Calculated properties

Formula	System	Theory	Remark	Result
glassy niobium-oxygen (28.6 at.% Nb and 71.4 at.% O)	O vacancy, mean over sites, Fermi level at the valence band's top, against O2 molecules	HSE06	this method failed its lab check; a learned potential made the glass; the carrier often lies away from the defect	formation energy of the 0 charge state 3.84 eV
KI	neutral I vacancy, rock-salt, charge 0, unpaired electrons: 1	HSE06	this method missed its lab check	defect formation energy (reference: ½ I2, isolated molecule) 3.84 eV
glassy tantalum-oxygen (28.6 at.% Ta and 71.4 at.% O)	Hf substituting for Ta, mean over sites, Fermi level at the valence band's top, against hcp Hf and bcc Ta	r²SCAN	the same calculation in HSE06 failed its lab check; a learned potential made the glass	formation energy of the 0 charge state 0.82 eV; formation energy of the -1 charge state 1.05 eV; formation energy of the -2 charge state 4.85 eV
amorphous ZrO2	interstitial Ti, mean over sites, Fermi level at the valence band's top, against ω-Ti	r²SCAN	the same calculation in HSE06 failed its lab check; a learned potential made the glass	formation energy of the +4 charge state -11.07 eV; formation energy of the +3 charge state -8.79 eV; formation energy of the +2 charge state -5.81 eV; formation energy of the +1 charge state -2.36 eV; formation energy of the 0 charge state 1.30 eV